{"formula": "La5V2O12", "sg": "C2", "xc": "r2SCAN+U", "volume [Å³/atom]": 15.1}